compound & space group & method & electronic density of states at the Fermi level N(E$_F$) [per eV per atom] \\
\hline
YScGa$_4$ & Immm & DFT-r2SCAN & 0.40 \\
NbSe$_5$ & Cmcm & r2SCAN+rVV10 & 0.24 \\
La$_4$AuSe$_3$ & P2/c & r2SCAN+rVV10 & 0.73 \\
Y$_2$ScZn$_2$ & Immm & DFT-r2SCAN & 0.94 \\
Ni$_3$Cu$_2$Ga$_2$ & C2/m & DFT-r2SCAN & 0.49 \\
PdCu$_2$Zn & P4/mmm & DFT-r2SCAN & 0.20 \\
RaAgAmS$_3$ & C2/m & r2SCAN+rVV10 & 0.38 \\
ordered K$_{1.5}$Na$_{0.5}$MgPb & Pm & DFT-r2SCAN & 0.011 \\
La$_8$As$_3$P$_4$ & C2/m & r2SCAN+rVV10 & 0.39 \\
MoNi$_2$Si$_2$ & P4/mbm & DFT-r2SCAN & 0.13 \\
Sr$_4$Pt$_2$Au & R$\bar{3}$m & DFT-r2SCAN & 0.61 \\
Sr$_3$Al$_3$Si$_2$ & Cmcm & DFT-r2SCAN & 0.35 \\
La2Pt4AuSi3 & P-4m2 & DFT-r2SCAN & 0.42 \\
ScPtAl$_2$ & Cmcm & DFT-r2SCAN & 0.37 \\
CrMn$_2$AsN & I$\bar{4}$2m & DFT-r2SCAN & 0.32 \\
BaMg$_4$AuZn$_2$ & R$\bar{3}$m & DFT-r2SCAN & 0.44 \\
Sc3Cu8Zn & R3m & DFT-r2SCAN & 0.61 \\
Ba$_{12}$RhPd$_5$ & C2/m & r2SCAN+rVV10 & 0.34 \\
Sc$_3$MgPt$_2$ & Pmc2$_1$ & DFT-r2SCAN & 0.93 \\
K$_2$SnBi$_2$ & C2/m & r2SCAN+rVV10 & 0.048 \\
Ti$_5$Pd$_4$Pt & P4/mmm & DFT-r2SCAN & 0.76 \\
TiPd$_6$Al & P4/mmm & DFT-r2SCAN & 0.40 \\
Zr$_5$Fe$_2$Pt & I4/mcm & DFT-r2SCAN & 1.04 \\
TaNiSi & P2$_1$/m & DFT-r2SCAN & 0.56 \\